Task: estimate the DFT (r2SCAN) result for trigonal As2CaO6 [P-31m, trigonal].
Answer: ΔE_f -1.9 eV per atom

Q: What does DFT (r2SCAN) give for Ca3NiSn3 [C2/m]?
A: The ΔE_f is -0.6 eV per atom.